Crystal & Symmetry & Theory & Result \\
\hline
Zr2MoC2 & P-6m2 & r2SCAN & crystallographic density D$_{x}$ 6.925 g/cc; mean nearest-neighbour (NN) spacing 2.213 Å; lattice parameter along the a axis 3.273 Å; c lattice constant 15.64 Å; mean first-shell distance ⟨R⟩ for the Zr site 2.329 Å \\
SnCu$_{3}$O$_{4}$ & Pc & PBEsol & crystallographic density D$_{x}$ 6.396 g/cc; mean nearest-neighbour (NN) spacing 1.943 Å; lattice parameter along the a axis 5.495 Å; lattice parameter b 6.345 Å; c lattice constant 5.907 Å; conventional-cell β 109.7 ° \\